Calculated properties

PdPt2Sn4 [C2/m] | r²SCAN | heat of formation: -0.47 eV atom⁻¹
Zn4S3Te [R3m, rhombohedral] | PBEsol | lowest zone-center optical phonon frequency (negative if imaginary): 39.25 cm^-1
Rb3NbS4 [Pnma, orthorhombic] | HSE06 | high-frequency dielectric constant: 3.51 | n: 1.87 | birefringence magnitude: 0.029 | below-gap reflectance: 0.092 | electronic contribution to the polarizability: 27.4 Å³ per formula unit
SnGe3S4 [Pm, monoclinic] | HSE06 + spin-orbit coupling | undoped thermopower at 900 K with ∇T along the direction of best electrical conduction: -382 μV/K | thermoelectric power of the undoped crystal along its second-best conducting axis at 900 K: -556 μV/K | Seebeck coefficient α without doping (third most conductive axis, T = 900 K): 213 μV/K
P42/nmc ZrO2(100) on Cm ScAl3N4(010) [wurtzite (11-20)] | r2SCAN+rVV10 with HSE06 band edges | barrier height for holes going from ZrO2 to ScAl3N4: -1.63 eV | barrier height for electrons going from ScAl3N4 to ZrO2: -0.98 eV
LuWO4 [P-1, triclinic], no spin | r2SCAN+U | theoretical minimum direct energy gap: 1.59 eV
Sc4CoZnAlGa [R3m, rhombohedral] | PBEsol+DMFT | maximum long-time d-shell magnetic moment in the paramagnetic phase: 0.781 Bohr magnetons | largest equal-time local magnetic moment of any d shell: 1.610 Bohr magnetons | quasiparticle mass enhancement: 1.695
C6H12MnN8O2 [C2/c, monoclinic] | r2SCAN+rVV10 | per-atom electron population of the occupied Mn(3d) states: 5.2 | band center ε_3d − E_VBM of occupied Mn states: -1.94 eV | per-atom electron population of the occupied C(2p) states: 2.6 | band center ε_2p − E_VBM of occupied C states: -6.52 eV | per-atom electron population of the occupied O(2p) states: 5.1 | band center ε_2p − E_VBM of occupied O states: -5.74 eV
C9H19B10N [P-1, triclinic] | r2SCAN+rVV10 | ΔE_hull: 174 meV per atom | cohesive energy (E_coh): 4.75 eV atom⁻¹ | theoretical density: 1.24 g/cm³
AgTaF6 [P42/mcm] | HSE06 | theoretical VBM–CBM gap: 5.45 eV
Mg5Au2Ge [Pbam, orthorhombic] | r²SCAN | Fermi-level DOS including spin-orbit effects: 0.28 per eV per atom
RaCoO2Br [Cmcm, orthorhombic] | r2SCAN+U | theoretical VBM–CBM gap: 2.19 eV
Ba8Ag7SnTe8F8 [F222, orthorhombic] | r2SCAN+rVV10 | theoretical VBM–CBM gap: 0.43 eV
Cs2Hg3I8 [Cm, monoclinic] | r2SCAN+rVV10 | mean Bader effective charge QB of Cs: 0.84 e | mean Bader effective charge QB of Hg: 0.41 e | mean Bader effective charge QB of I: -0.36 e
Hf2InN [P63/mmc] | r²SCAN | degree of current spin polarization (negative when minority-spin dominated): 0.00 % | smallest principal plasma frequency: 3.75 eV | largest plasma energy ħω_p along any direction: 4.21 eV | resistivity–MFP product: 17.4 10⁻¹⁶ Ω m² | ρλ along the best axis: 17.2 10⁻¹⁶ Ω m² | resistivity × electron MFP, worst axis: 17.6 10⁻¹⁶ Ω m²
MgSn5Te6 [C2/m, monoclinic] | r2SCAN+rVV10 shifted to the HSE06 gap | theoretical blueshift of the absorption onset from the bandgap: 0.41 eV | photon energy at which the direct absorption coefficient reaches 10 μm⁻¹: 1.04 eV | α_dir(589 nm): 110 per μm | maximum theoretical PV efficiency for a 0.5-micrometer-thick absorber (direct absorption only): 7.1 %